VW2 [P21/m] / PET-OMat-S (machine-learned potential) (remark: without LO-TO splitting) / highest optical phonon frequency at Γ 274 cm⁻¹
RhIn₂ [P4/mmm, No. 123], neutral V_{Rh}, Rh-rich regime / DFT-r2SCAN / formation energy E_f 1.31 eV
La₂Nb₃Si₄ [P2₁/c, No. 14] / DFT-r2SCAN / V_zz(La) 14.1 ×10²¹ V/m² / La-site field-gradient asymmetry parameter 0.52 / magnitude of the La quadrupole coupling constant 70.5 MHz / highest La NQR frequency 14.7 MHz
P6₃/mmc BN(0001) on F-43m BAs(111)B / r²SCAN+rVV10 / shortest interatomic distance across the interface 3.52 Å
CuV₂O₆ [P-1, No. 2], neutral Vac_{Cu}, Cu-rich regime / DFT-r2SCAN / formation energy E_f 3.93 eV
EuCuOSe [P4/nmm, No. 129] / DFT-r2SCAN / interband part of Im ε(ω) at a photon energy of 0.5 eV 24 / interband part of Im ε(ω) at a photon energy of 0.75 eV 5.0 / interband part of Im ε(ω) at a photon energy of 1 eV 2.6 / interband part of Im ε(ω) at a photon energy of 1.25 eV 1.1 / interband part of Im ε(ω) at a photon energy of 1.5 eV 1.0 / interband part of Im ε(ω) at a photon energy of 2 eV 1.6
Pd₈Cu₂Al [C2/m, No. 12] / DFT-r2SCAN / V_zz(Cu) -0.70 ×10²¹ V/m² / Cu-site field-gradient asymmetry parameter 0.51 / magnitude of the Cu quadrupole coupling constant 3.71 MHz / highest Cu NQR frequency 1.94 MHz / V_zz(Al) 0.52 ×10²¹ V/m² / Al-site field-gradient asymmetry parameter 0.37
orthorhombic perovskite CaVO₃ / r²SCAN+DMFT at 600 K / magnetic-ion contribution to the states at the poorer edge of the DMFT gap (0 if there is no gap or a wide band sets it) 0.00 %
Sc₂NH₂ [P-3m1, No. 164] / DFT-r2SCAN / Sc 3d partial density of states at the Fermi level per eV per Sc atom 0.68 / N 2p partial density of states at the Fermi level per eV per N atom 0.043 / H 1s partial density of states at the Fermi level per eV per H atom 0.005
amorphous Se₄₂Ge₃₆S₂₂ / r²SCAN+rVV10 (remark: a learned potential made the glass; this method failed its lab check; its conductivities tend to be low) / thermal conductivity (Allen-Feldman, 600 K) 0.168 W/(m·K)
Mg3Ga3N5 [P2/m], (001) surface / DFT-r2SCAN / surface formation energy 0.71 J/m²
AgNb₂S₄ [P3m1, No. 156] / r²SCAN+rVV10 / average Bader volume of Ag 19.5 Å3 / average Bader volume of Nb 13.0 Å3 / average Bader volume of S 21.6 Å3